DFT results

Calculations on Pb(IO3)F (Pca21, orthorhombic) (wavelength: 1550) with crystal optics for second-harmonic generation (r2SCAN+rVV10's bands, shifted to HSE06's gap) yield a birefringent walk-off at the best phase-matching orientation for a 1550 nm pump of 5.4 deg, a birefringence at 1550 nm of 0.218 and a shortest wavelength generated by phase-matched frequency doubling of 282 nm.